compound & symmetry & system & functional & remark & formation energy [eV] \\
\hline
Sc1 Te4 Tl2 Y1 & P2/m, no. 10 & neutral missing Te atom (VTe) (next to 1 Sc, 3 Tl and 2 Y), 32-atom cell, from the pure elements & PET-OMat-S (machine-learned potential) & - & 3.1 \\
Ga2 Sr1 Zn3 & P6/mmm, no. 191 & neutral missing Ga atom (VGa), 36-atom cell, from the pure elements & HSE06 & doubtful: it includes the strain energy of another functional's geometry & 0.2 \\
C2 Sb1 Sc4 Sn1 & P-6m2, no. 187 & neutral missing Sb atom (VSb), 32-atom cell, from the pure elements & PBEsol & - & 1.7 \\
Ag3 Al1 & P4/mmm, no. 123 & neutral missing Al atom (VAl), 32-atom cell, Al-rich & r2SCAN & - & 0.5 \\
TiCo2NiSi5 & P3m1 & neutral Ni-on-Co antisite (next to 5 Si and 3 Ti), 36-atom cell, from the pure elements & HSE06 & doubtful: it includes the strain energy of another functional's geometry & -0.5 \\
ZrGe2Si3N8 & Cc & neutral Si-on-Ge antisite (site 1 of 2), 28-atom cell, from the pure elements & r2SCAN & - & -2.2 \\
Mg2CdZnO4 & Pm & neutral O vacancy (site 1 of 8), 64-atom cell, from the pure elements & PBEsol & - & 2.8 \\
TaW6Al & P4/mmm & neutral Ta vacancy, 32-atom cell, from the pure elements & HSE06 & doubtful: it includes the strain energy of another functional's geometry & 4.4 \\